Calculated properties

| formula | space group | method | R at λ = 450 nm [%] | R at λ = 550 nm [%] | R at λ = 633 nm [%] | R at λ = 650 nm [%] |
|---|---|---|---|---|---|---|
| monoclinic ZnGaAl3 | P2_1/m, monoclinic | r²SCAN | 91 | 92 | 92 | 92 |
| hexagonal Sc3ZnGa3Ge2 | P-62m, hexagonal | r²SCAN | 55 | 53 | 56 | 57 |
| orthorhombic SrAgZn2Ge | Imm2, orthorhombic | r²SCAN | 53 | 52 | 52 | 51 |
| monoclinic Mg8CuAu2 | C2/m, monoclinic | r²SCAN | 73 | 81 | 81 | 80 |